Computed values

Calculations on C6H8Ag2N4O6S [P-1] with r²SCAN+rVV10 yield an electrons per atom (filled shells, N 2p) of 3.0, a band centre from the valence band top (filled shells, N 2p) of -5.08 eV, an electrons per atom (filled shells, H 1s) of 0.5, a band centre from the valence band top (filled shells, H 1s) of -7.12 eV, an electrons per atom (filled shells, S 3p) of 1.2 and a band centre from the valence band top (filled shells, S 3p) of -6.55 eV.

With r²SCAN+U+rVV10, we obtain for NH4Co(HCO2)Cl2 [C2/c] an electrons per atom (filled shells, N 2p) of 4.2, a band centre from the valence band top (filled shells, N 2p) of -7.57 eV, an electrons per atom (filled shells, H 1s) of 0.5, a band centre from the valence band top (filled shells, H 1s) of -7.37 eV, an electrons per atom (filled shells, Co 3d) of 7.2 and a band centre from the valence band top (filled shells, Co 3d) of -2.58 eV.

With r²SCAN, we obtain for trigonal Ba2Pd4InSn [P-3m1, trigonal] an electrons per atom (filled shells, In 5p) of 2.3, a band centre from the Fermi level (filled shells, In 5p) of -2.47 eV, an electrons per atom (filled shells, Sn 5s) of 1.5, a band centre from the Fermi level (filled shells, Sn 5s) of -7.73 eV, an electrons per atom (filled shells, Sn 5p) of 3.1 and a band centre from the Fermi level (filled shells, Sn 5p) of -2.67 eV.

Calculations on tetragonal CuInTeO6 [P42nm, tetragonal] with r²SCAN yield an electrons per atom (filled shells, Te 5s) of 0.7, a band centre from the valence band top (filled shells, Te 5s) of -9.77 eV, an electrons per atom (filled shells, Te 5p) of 1.2, a band centre from the valence band top (filled shells, Te 5p) of -5.58 eV, an electrons per atom (filled shells, O 2p) of 5.0 and a band centre from the valence band top (filled shells, O 2p) of -2.71 eV.

Calculations on monoclinic ZnAl2VO6 [C2/c, monoclinic] with r²SCAN+U yield an electrons per atom (filled shells, Zn 3d) of 9.9, a band centre from the valence band top (filled shells, Zn 3d) of -5.54 eV, an electrons per atom (filled shells, Al 3p) of 0.7, a band centre from the valence band top (filled shells, Al 3p) of -5.03 eV, an electrons per atom (filled shells, V 3d) of 2.9 and a band centre from the valence band top (filled shells, V 3d) of -3.67 eV.

Calculations on tetragonal Sc2Ir4GaSi3 [P-4m2, tetragonal] with r²SCAN yield an electrons per atom (filled shells, Sc 3d) of 1.7, a band centre from the Fermi level (filled shells, Sc 3d) of -2.24 eV, an electrons per atom (filled shells, Ir 5d) of 8.2, a band centre from the Fermi level (filled shells, Ir 5d) of -3.44 eV, an electrons per atom (filled shells, Ga 4s) of 1.1 and a band centre from the Fermi level (filled shells, Ga 4s) of -7.59 eV.

With r²SCAN+rVV10, we obtain for monoclinic Co2TaTe3 [P21/m, monoclinic] an electrons per atom (filled shells, Co 3d) of 7.9, a band centre from the Fermi level (filled shells, Co 3d) of -2.23 eV, an electrons per atom (filled shells, Ta 5d) of 4.1, a band centre from the Fermi level (filled shells, Ta 5d) of -2.97 eV, an electrons per atom (filled shells, Te 5s) of 1.8 and a band centre from the Fermi level (filled shells, Te 5s) of -11.83 eV.

With r²SCAN+rVV10, we obtain for trigonal Ba7AgGa5Se15 [P31c, trigonal] an electrons per atom (filled shells, Ag 4d) of 9.9, a band centre from the valence band top (filled shells, Ag 4d) of -3.06 eV, an electrons per atom (filled shells, Ba 5p) of 6.0, a band centre from the valence band top (filled shells, Ba 5p) of -12.47 eV, an electrons per atom (filled shells, Ga 4s) of 1.0 and a band centre from the valence band top (filled shells, Ga 4s) of -7.22 eV.

Calculations on tetradymite Bi2Te2S with r²SCAN+rVV10 yield an electrons per atom (filled shells, Bi 6s) of 2.0, a band centre from the valence band top (filled shells, Bi 6s) of -10.61 eV, an electrons per atom (filled shells, Bi 6p) of 2.5, an electrons per atom (filled shells, Te 5s) of 1.9, a band centre from the valence band top (filled shells, Te 5s) of -10.65 eV and an electrons per atom (filled shells, Te 5p) of 4.3.

Calculations on HfCuBi [I4/mmm] with r²SCAN+rVV10 yield an electrons per atom (filled shells, Bi 6p) of 3.2 and a band centre from the Fermi level (filled shells, Bi 6p) of -3.19 eV.

Calculations on TiPd4Pt [C2/m] with r²SCAN yield an electrons per atom (filled shells, Ti 3d) of 2.6, a band centre from the Fermi level (filled shells, Ti 3d) of -2.68 eV, an electrons per atom (filled shells, Pd 4d) of 9.3, a band centre from the Fermi level (filled shells, Pd 4d) of -3.13 eV, an electrons per atom (filled shells, Pt 5d) of 9.0 and a band centre from the Fermi level (filled shells, Pt 5d) of -3.41 eV.

With r²SCAN, we obtain for Ni8Al2As [Immm] an electrons per atom (filled shells, Ni 3d) of 8.9, a band centre from the Fermi level (filled shells, Ni 3d) of -1.93 eV, an electrons per atom (filled shells, Al 3p) of 2.6, a band centre from the Fermi level (filled shells, Al 3p) of -3.97 eV, an electrons per atom (filled shells, As 4s) of 1.6 and a band centre from the Fermi level (filled shells, As 4s) of -12.89 eV.

Calculations on Ag5AuTe6 [C2/m] with r²SCAN+rVV10 yield an electrons per atom (filled shells, Ag 4d) of 9.8, a band centre from the Fermi level (filled shells, Ag 4d) of -4.56 eV, an electrons per atom (filled shells, Au 5d) of 9.6, a band centre from the Fermi level (filled shells, Au 5d) of -4.86 eV, an electrons per atom (filled shells, Te 5s) of 1.9 and a band centre from the Fermi level (filled shells, Te 5s) of -11.48 eV.

With r²SCAN+U, we obtain for KCaPuCl6 [P-31c] an electrons per atom (filled shells, K 3p) of 6.0, a band centre from the valence band top (filled shells, K 3p) of -12.70 eV, an electrons per atom (filled shells, Pu 6d) of 1.8, an electrons per atom (filled shells, Pu 5f) of 5.2, a band centre from the valence band top (filled shells, Pu 5f) of -0.56 eV and an electrons per atom (filled shells, Cl 3p) of 5.6.

With r²SCAN, we obtain for CsCl-type iron monosilicide an electrons per atom (filled shells, Fe 3d) of 7.2, a band centre from the Fermi level (filled shells, Fe 3d) of -2.89 eV, an electrons per atom (filled shells, Si 3p) of 2.8 and a band centre from the Fermi level (filled shells, Si 3p) of -6.42 eV.

Calculations on Am [Fm-3m] with r²SCAN yield an electrons per atom (filled shells, Am 6d) of 1.7, a band centre from the Fermi level (filled shells, Am 6d) of -1.28 eV, an electrons per atom (filled shells, Am 5f) of 6.7 and a band centre from the Fermi level (filled shells, Am 5f) of -0.79 eV.

With r²SCAN, we obtain for CaCu3Al2 [P6/mmm] an electrons per atom (filled shells, Cu 3d) of 9.7, a band centre from the Fermi level (filled shells, Cu 3d) of -3.42 eV, an electrons per atom (filled shells, Al 3p) of 2.8 and a band centre from the Fermi level (filled shells, Al 3p) of -3.20 eV.

With r²SCAN, we obtain for orthorhombic Li2PdTeO6 [Pnn2, orthorhombic] an electrons per atom (filled shells, O 2p) of 5.0 and a band centre from the valence band top (filled shells, O 2p) of -2.93 eV.

Calculations on tetragonal Y2Ni4InSn3 [P-4m2, tetragonal] with r²SCAN yield an electrons per atom (filled shells, In 5p) of 2.3, a band centre from the Fermi level (filled shells, In 5p) of -3.36 eV, an electrons per atom (filled shells, Sn 5s) of 1.4, a band centre from the Fermi level (filled shells, Sn 5s) of -7.99 eV, an electrons per atom (filled shells, Sn 5p) of 3.1 and a band centre from the Fermi level (filled shells, Sn 5p) of -3.14 eV.

With r²SCAN, we obtain for RhCu2Zn5 [I4/mmm] an electrons per atom (filled shells, Rh 4d) of 8.9, a band centre from the Fermi level (filled shells, Rh 4d) of -2.58 eV, an electrons per atom (filled shells, Cu 3d) of 9.8, a band centre from the Fermi level (filled shells, Cu 3d) of -3.48 eV, an electrons per atom (filled shells, Zn 3d) of 10 and a band centre from the Fermi level (filled shells, Zn 3d) of -7.79 eV.

Calculations on tetragonal ScCu2Au [I4/mmm, tetragonal] with r²SCAN yield an electrons per atom (filled shells, Sc 3d) of 2.0, a band centre from the Fermi level (filled shells, Sc 3d) of -2.66 eV, an electrons per atom (filled shells, Cu 3d) of 9.7, a band centre from the Fermi level (filled shells, Cu 3d) of -3.06 eV, an electrons per atom (filled shells, Au 5d) of 9.6 and a band centre from the Fermi level (filled shells, Au 5d) of -5.41 eV.

Calculations on orthorhombic ordered AgIn1.5Ga4.5 [Immm, orthorhombic] with r²SCAN yield an electrons per atom (filled shells, Ag 4d) of 9.7, a band centre from the Fermi level (filled shells, Ag 4d) of -5.49 eV, an electrons per atom (filled shells, In 5s) of 1.3, a band centre from the Fermi level (filled shells, In 5s) of -4.13 eV, an electrons per atom (filled shells, In 5p) of 1.5 and a band centre from the Fermi level (filled shells, In 5p) of -4.23 eV.

With r²SCAN, we obtain for tetragonal Ag9InAl2 [P4/mmm, tetragonal] an electrons per atom (filled shells, Al 3p) of 2.6 and a band centre from the Fermi level (filled shells, Al 3p) of -3.50 eV.

With r²SCAN, we obtain for monoclinic KBiP4O12 [P21, monoclinic] an electrons per atom (filled shells, P 3p) of 1.1, a band centre from the valence band top (filled shells, P 3p) of -5.72 eV, an electrons per atom (filled shells, O 2p) of 5.0 and a band centre from the valence band top (filled shells, O 2p) of -2.91 eV.